DFT results

r²SCAN+D3(BJ) run on cubic Mg2SiS4 in Fd-3m finished: volume of the unit cell = 1034 Å³, number of atoms in the cell = 56, volume per atom = 18.47 Å³
rVV10 run on monoclinic C10H6B2F4N4 in C2/m finished: cell volume V (Z = 2) = 535.6 Å³